Within GGA-PBEsol, ScY2Al3N6 (space group P3m1) is found to have a unit cell volume of 160.5 Å³ and a number of atoms in the cell of 12. B5CZr6 (space group #123) was studied in r²SCAN, where its unit cell volume equals 173.9 Å³, its number of atoms in the cell equals 12 and its volume per atom equals 14.49 Å³. Y3Co7Ru2 (space group R-3m) was studied in GGA-PBEsol, where its unit cell volume (hexagonal axes) equals 513.2 Å³, its number of formula units Z equals 3 and its volume per atom equals 14.25 Å³. Within r2SCAN+rVV10, AgF5Se (space group #62) is found to have a unit cell volume of 377.2 Å³ and a number of formula units Z of 4. FePb2Se2Te (space group #156) was studied in GGA-PBEsol, where its unit cell volume (Z = 1) equals 152.5 Å³ and its volume per atom equals 25.42 Å³. Within r2SCAN+rVV10, Cl7CuMoSc (space group #2) is found to have a unit cell volume (Z = 2) of 451.8 Å³. Ni5InCu4Bi2 (space group Cm) was studied in GGA-PBEsol, where its unit cell volume equals 328.7 Å³ and its number of formula units Z equals 2. Within DFT-LDA, ordered Cs0.75Rb0.25NaSe0.5Te0.5 (space group #107) is found to have a unit cell volume of 800.9 Å³, a number of atoms in the cell of 24 and a volume per atom of 33.37 Å³. Within r²SCAN, CoNiRhTa (space group #47) is found to have a unit cell volume of 51.40 Å³ and a number of formula units Z of 1. Within rigid-ion Morse (force field), BaGe2O7Zr (space group #74) is found to have a unit cell volume of 522.7 Å³ and a number of formula units Z of 4. orthorhombic GeS2 (space group Fdd2) was studied in r2SCAN+rVV10, where its unit cell volume (72 atoms) equals 1824 Å³. Within r²SCAN, GeLaMn2N (space group #63) is found to have a unit cell volume of 333.2 Å³ and a number of formula units Z of 4. Within r2SCAN+D3(BJ), HfN2V (space group #123) is found to have a unit cell volume (Z = 1) of 40.86 Å³ and a volume per atom of 10.22 Å³. O2Zr (space group #137) was studied in r²SCAN, where its unit cell volume equals 67.80 Å³ and its number of formula units Z equals 2. Within r²SCAN, ordered Mg0.25Zn0.25Cd0.5Te (space group #8) is found to have a unit cell volume of 529.8 Å³ and a number of atoms in the cell of 16. Within r²SCAN, MgTiCu4 (space group P4/mmm) is found to have a unit cell volume (6 atoms) of 81.06 Å³. Within r2SCAN+rVV10, GaIY (space group #166) is found to have a unit cell volume (hexagonal axes) of 518.6 Å³, a number of formula units Z of 6 and a volume per atom of 28.81 Å³. Within r²SCAN, DyNiSi (space group #62) is found to have a unit cell volume of 201.5 Å³ and a number of atoms in the cell of 12. Co4RhVS8 (space group R3m) was studied in GGA-PBEsol, where its unit cell volume (hexagonal axes, Z = 3) equals 615.2 Å³. Within r²SCAN, O3Rb2Ti (space group #64) is found to have a unit cell volume (Z = 8) of 956.6 Å³. O2Sn (space group #180) was studied in DFT-LDA, where its unit cell volume equals 195.8 Å³ and its number of formula units Z equals 3. AlGaSeTe2 (space group #8) was studied in GGA-PBEsol, where its unit cell volume (Z = 2) equals 286.8 Å³. BaF2 (space group #129) was studied in HSE, where its unit cell volume (Z = 2) equals 110.4 Å³. Within CHGNet 0.3.0+D3(BJ) (machine-learned potential), FeSi-type RhSi is found to have a unit cell volume (8 atoms) of 102.2 Å³ and a volume per atom of 12.77 Å³. Within r2SCAN+rVV10, BiBrO2Pb (space group #107) is found to have a unit cell volume of 201.9 Å³ and a number of formula units Z of 2. Within PET-OMat-S (machine-learned potential), cotunnite (Cl2Pb) is found to have a unit cell volume (Z = 4) of 338.8 Å³. O2SSc2 (space group #139) was studied in GGA-PBEsol, where its unit cell volume (Z = 2) equals 137.5 Å³. Within HSEsol, CrNb4 (space group #87) is found to have a unit cell volume of 162.4 Å³ and a number of atoms in the cell of 10. Within r²SCAN, La3O9Re2 (space group #2) is found to have a unit cell volume (28 atoms) of 389.8 Å³. NiRh3V4 (space group #38) was studied in r²SCAN, where its unit cell volume (Z = 2) equals 209.1 Å³. Ag2S6SeV3 (space group #189) was studied in r2SCAN+rVV10, where its unit cell volume equals 203.9 Å³ and its number of atoms in the cell equals 12. Co3Cr2MoTa6 (space group #71) was studied in HSE, where its unit cell volume (Z = 2) equals 360.5 Å³.